At the PBEsol+D4 level, Al2NP in P-4m2 shows an E_f of -0.8 eV/atom.

At the r²SCAN level, BaAlF₅ in C2/c shows an E_f of -4.0 eV/atom.

At the optB86b-vdW level, carobbiite (KF) shows an E_f of -2.9 eV/atom. As measured, it has a formation enthalpy of -134.5 kcal/mol, or -2.916 eV/atom (298 K).

At the rVV10 level, AsCl2Br in P1 (remark: doubtful: it relaxed to a cell whose proportions differ from the given one's by over 8%) shows an E_f of -0.8 eV/atom.

According to rVV10, Hf₂NbTe₂ in I4/mmm has an E_f of -0.5 eV/atom.

According to LDA, Sc₃Ni₂Zn in P4/mmm has an E_f of -0.5 eV/atom.

According to revPBE+D3, NbAu2 in P6/mmm has an E_f of -0.2 eV/atom.

According to r2SCAN+rVV10, La4As3P in Cmmm has an E_f of -1.8 eV/atom.

At the vdW-DF-cx level, yavapaiite-type BaGeP₂O₈ in C2/m shows an E_f of -2.5 eV/atom.

According to r²SCAN, Ca₈PdAu₂ in C2/m has an E_f of -0.4 eV/atom.

According to rMS-RPBEl, W₃TiC₂Ge₂ in P3m1 has an E_f of -0.1 eV/atom.

According to LDA, Na2LiWO3Br3 in R3 (remark: doubtful: it includes the strain energy of another functional's geometry) has an E_f of -2.0 eV/atom.

At the rVV10 level, TiSn2Se6 in R-3 shows an E_f of -0.5 eV/atom.

At the r²SCAN level, CaMgSi in P4/nmm shows an E_f of -0.5 eV/atom.

According to r²SCAN, ZnIn2 in Fm-3m has an E_f of 0.0 eV/atom.

At the r2SCAN+rVV10 level, Rb₂Sc₂HfTe₆ in C2/m shows an E_f of -1.3 eV/atom.

At the r²SCAN level, Ac2AgO4 in I4/mmm shows an E_f of -2.7 eV/atom.

At the r2SCAN+rVV10 level, NaAu₃Co₄O₈ in Imm2 (remark: doubtful: it includes the strain energy of another functional's geometry) shows an E_f of -1.1 eV/atom.

At the rev-vdW-DF2 level, Hf₂RuAl₃ in R3̄m shows an E_f of -0.6 eV/atom.

At the r2SCAN+U level, CaCu₃Ni₄O₁₂ in Im3̄ shows an E_f of -1.0 eV/atom.

According to PET-OMat-S (machine-learned potential), HfTiS₂Se₂ in Pm (remark: doubtful: it includes the strain energy of another functional's geometry) has an E_f of -1.3 eV/atom.

According to r²SCAN, PbTaSbO₆ in P3̄1c has an E_f of -2.1 eV/atom.

According to r²SCAN, CuSc7Cl12 in R-3 has an E_f of -2.0 eV/atom.

According to r²SCAN, Cu₈Ge₃ in C2/m has an E_f of 0.1 eV/atom.